Simulation summary

Calculations on orthorhombic CeCsCuS3 in Cmcm with r²SCAN+rVV10 yield a heat capacity C_v at 50 K of 49.8 J/(mol K), a heat capacity C_v at 100 K of 94.2 J/(mol K), a heat capacity C_v at 200 K of 130.2 J/(mol K), a heat capacity C_v at 298 K of 140.4 J/(mol K), a heat capacity C_v at 600 K of 147.0 J/(mol K) and a heat capacity C_v at 1000 K of 148.8 J/(mol K).
Calculations on orthorhombic KF·2H2O in Pmc21 with r²SCAN+rVV10 yield a heat capacity C_v at 50 K of 28.8 J/(mol K), a heat capacity C_v at 100 K of 62.4 J/(mol K), a heat capacity C_v at 200 K of 95.2 J/(mol K), a heat capacity C_v at 298 K of 114.4 J/(mol K), a heat capacity C_v at 600 K of 143.2 J/(mol K) and a heat capacity C_v at 1000 K of 160.8 J/(mol K).
Calculations on triclinic B2Ba2O5 in P-1 with r2SCAN yield a heat capacity C_v at 50 K of 44.1 J/(mol K), a heat capacity C_v at 100 K of 86.4 J/(mol K), a heat capacity C_v at 200 K of 127.8 J/(mol K), a heat capacity C_v at 298 K of 152.1 J/(mol K), a heat capacity C_v at 600 K of 192.6 J/(mol K) and a heat capacity C_v at 1000 K of 210.6 J/(mol K).
With r²SCAN+rVV10, we obtain for tetragonal BiBrO a heat capacity C_v at 50 K of 28.2 J/(mol K), a heat capacity C_v at 100 K of 45.9 J/(mol K), a heat capacity C_v at 200 K of 61.5 J/(mol K), a heat capacity C_v at 298 K of 67.8 J/(mol K), a heat capacity C_v at 600 K of 72.9 J/(mol K) and a heat capacity C_v at 1000 K of 74.1 J/(mol K).
Calculations on Mg3Ta2O8 in C2/c with r2SCAN yield a heat capacity C_v at 50 K of 34 J/(mol K), a heat capacity C_v at 100 K of 90 J/(mol K), a heat capacity C_v at 200 K of 182 J/(mol K), a heat capacity C_v at 298 K of 237 J/(mol K), a heat capacity C_v at 600 K of 296 J/(mol K) and a heat capacity C_v at 1000 K of 313 J/(mol K).
With r2SCAN, we obtain for monoclinic Cs2F7Pa in C2/c a heat capacity C_v at 50 K of 78 J/(mol K), a heat capacity C_v at 100 K of 138 J/(mol K), a heat capacity C_v at 200 K of 200 J/(mol K), a heat capacity C_v at 298 K of 224 J/(mol K), a heat capacity C_v at 600 K of 242 J/(mol K) and a heat capacity C_v at 1000 K of 247 J/(mol K).
With r2SCAN, we obtain for cubic CrSbSe in P213 a heat capacity C_v at 50 K of 21.3 J/(mol K), a heat capacity C_v at 100 K of 48.0 J/(mol K), a heat capacity C_v at 200 K of 66.0 J/(mol K), a heat capacity C_v at 298 K of 70.5 J/(mol K), a heat capacity C_v at 600 K of 73.8 J/(mol K) and a heat capacity C_v at 1000 K of 74.4 J/(mol K).
Calculations on monoclinic F6PtSn in C2/m with r²SCAN+rVV10 yield a heat capacity C_v at 50 K of 44.0 J/(mol K), a heat capacity C_v at 100 K of 88.8 J/(mol K), a heat capacity C_v at 200 K of 139.2 J/(mol K), a heat capacity C_v at 298 K of 164.0 J/(mol K), a heat capacity C_v at 600 K of 188.8 J/(mol K) and a heat capacity C_v at 1000 K of 195.2 J/(mol K).
With r²SCAN+U, we obtain for monoclinic CoCuO8P2 in P21/m a heat capacity C_v at 50 K of 25 J/(mol K), a heat capacity C_v at 100 K of 76 J/(mol K), a heat capacity C_v at 200 K of 149 J/(mol K), a heat capacity C_v at 298 K of 196 J/(mol K), a heat capacity C_v at 600 K of 259 J/(mol K) and a heat capacity C_v at 1000 K of 283 J/(mol K).
Calculations on tetragonal AsB2P in I-42d with r2SCAN yield a heat capacity C_v at 50 K of 3.6 J/(mol K), a heat capacity C_v at 100 K of 18.0 J/(mol K), a heat capacity C_v at 200 K of 44.0 J/(mol K), a heat capacity C_v at 298 K of 62.8 J/(mol K), a heat capacity C_v at 600 K of 87.2 J/(mol K) and a heat capacity C_v at 1000 K of 94.8 J/(mol K).
Calculations on NaDyNiWO6 in P21 with r²SCAN+U yield a heat capacity C_v at 50 K of 30 J/(mol K), a heat capacity C_v at 100 K of 84 J/(mol K), a heat capacity C_v at 200 K of 156 J/(mol K), a heat capacity C_v at 298 K of 194 J/(mol K), a heat capacity C_v at 600 K of 232 J/(mol K) and a heat capacity C_v at 1000 K of 243 J/(mol K).
Calculations on triclinic As2F12Mg in P-1 with r²SCAN+rVV10 yield a heat capacity C_v at 50 K of 54 J/(mol K), a heat capacity C_v at 100 K of 122 J/(mol K), a heat capacity C_v at 200 K of 226 J/(mol K), a heat capacity C_v at 298 K of 285 J/(mol K), a heat capacity C_v at 600 K of 345 J/(mol K) and a heat capacity C_v at 1000 K of 363 J/(mol K).